r²SCAN+rVV10 predicts that cubic La3Au3Sb4 (I-43d) has a single-axis rms displacement u_rms (La, 0 K) of 0.036 angstrom, a single-axis rms displacement u_rms (Au, 0 K) of 0.036 angstrom and a single-axis rms displacement u_rms (Sb, 0 K) of 0.037 angstrom.

DFT (r2SCAN) predicts that Na14Cd2O9 (P-3) has a single-axis rms displacement u_rms (Na, 0 K) of 0.064 angstrom, a single-axis rms displacement u_rms (Cd, 0 K) of 0.039 angstrom and a single-axis rms displacement u_rms (O, 0 K) of 0.063 angstrom.